Computed values

Ga5PAsSb3 [R3m] | r2SCAN0+SOC | unit cell volume (hexagonal axes, 30 atoms) 761.6 Å³
Ti2O3 [C2/c] | r2SCAN+U | volume of the conventional unit cell 216.8 Å³ | number of formula units Z 4
A15 Ta3Sn | r2SCAN | volume of the conventional unit cell 148.4 Å³ | number of formula units Z 2
CuAu-I ordered InGaAs2 [P-4m2] | PBEsol | volume of the conventional unit cell 101.5 Å³ | number of atoms in the cell 4 | volume per atom 25.38 Å³
anatase-type ZrO2 [I41/amd] | MACE-MPA-0 (machine-learned potential) | unit cell volume (12 atoms) 179.9 Å³
La4Se3S3 [Pmc21] | HISS | cell volume V 533.3 Å³ | number of formula units Z 2 | volume per atom 26.66 Å³
BiTiO3 [P63/mmc] | PBEsol | volume of the unit cell 135.8 Å³ | number of formula units Z 2
Nb12PdGa3 [Pmmm] | r2SCAN | cell volume (Z = 1) 275.5 Å³ | volume per atom 17.22 Å³